First-principles data

LiVO2(OH)2 (P21) was studied in GW (G0W0 from r²SCAN), where its calculated band gap equals 6.75 eV.
Within r²SCAN+rVV10, Fm-3m PaAs(100) on I4/mmm BaO2(001) (remark: this method failed a lab check: work of separation) is found to have a work of separation of 4.49 J/m².
Within r2SCAN, NpSr₂Cs₃O₆ (C2/m) is found to have a site moments (Np) of 1.84 μB.
Nb₂LaCaO₃N₃ (Pm) was studied in HSE06, where its volume equals 12.9 Å³/atom.
Within r2SCAN, Ni₃Co₂Fe₂ (C2/m) is found to have a plasma frequency of 6.07 eV, a rms Fermi velocity of 4.23 ×10⁵ m/s, a resistivity times mean free path of 9.04 ×10⁻¹⁶ Ω m², a lowest plasma frequency of 5.94 eV, a highest plasma frequency of 6.21 eV and a resistivity times mean free path along best axis of 8.55 ×10⁻¹⁶ Ω m².
Sc₈GeSe₄S₃ (R-3m) was studied in r2SCAN (remark: metallic, and in good metals electrons carry most of the heat), where its bulk over shear modulus equals 1.62, its longitudinal sound speed equals 6.08 km/s, its transverse sound speed equals 3.54 km/s, its mean sound speed equals 3.93 km/s, its Debye temperature equals 435 K and its minimum lattice thermal conductivity equals 1.0 W/(m K).
Cu₆PdGe₂ (Immm) was studied in r2SCAN, where its mean Bader charge (Pd) equals -0.36 e, its mean Bader charge (Cu) equals 0.06 e and its mean Bader charge (Ge) equals 0.00 e.
Within r²SCAN+rVV10, glassy Zn₂₇W₇.₉Ge₄.₈O₆₀.₃ (remark: a learned potential made the glass; this method failed its lab check; its conductivities tend to be low) is found to have a Allen-Feldman thermal conductivity (600 K) of 0.699 W/(m K).
A neutral N interstitial in Zr₃MgN (Cmcm) (30-atom simulation cell, with respect to the elemental phases) was studied in vdW-DF-cx (remark: doubtful: it includes the strain energy of another functional's geometry), where its formation energy equals -3.47 eV.
Within WC, LiNaB₂C₂ (P-3m1) (1/1 SL) is found to have a volume of 8.5 Å³/atom.
Within r2SCAN, ReTmNa₂N₄ (Pmn2₁) (remark: 4f levels left out) is found to have an energy above hull of 28 meV/atom, a density of 6.03 g/cm³ and a formation energy with spin-orbit coupling of -0.815 eV/atom.
Within r²SCAN+rVV10, 6H-PbI₂ is found to have an elastic constant (C11) of 26.4 GPa, an elastic constant (C12) of 10.6 GPa, an elastic constant (C13) of 9.4 GPa, an elastic constant (C33) of 19.5 GPa, an elastic constant (C44) of 6.4 GPa and an elastic constant (C14) of 1.1 GPa.